Sc<sub>4</sub>GeTe<sub>4</sub> [C2/m, #12]
functional: r2SCAN+rVV10, at 300 K with vibrations
equilibrium volume at 300 K (r2SCAN + phonons): 26.86 Å³/atom